Simulation summary

| formula | space group | method | result |
|---|---|---|---|
| MnCoP6 | C2/m | r²SCAN + spin-orbit coupling | orbital moments (spins along b, Co) 0.003 μB |
| MnCoNi2 | P4/mmm | r²SCAN + spin-orbit coupling | orbital moments (spins along c, Co) 0.067 μB; orbital moments (spins along c, Ni) 0.035 μB; orbital moments (spins along a, Co) 0.065 μB; orbital moments (spins along a, Ni) 0.037 μB |